formula; symmetry; theory; energy of adsorption of H2O from the Heyd–Scuseria–Ernzerhof (HSE06) functional [eV]; energy of adsorption of NH3 from the Heyd–Scuseria–Ernzerhof (HSE06) functional [eV]; adsorption energy of H2O relative to that of NH3 at the HSE06 level [eV]
lithium lanthanum double tungstate(100); P-1, no. 2; the study of adsorption in HSE06 (starting from r2SCAN's structures); -0.80; -0.80; 0.00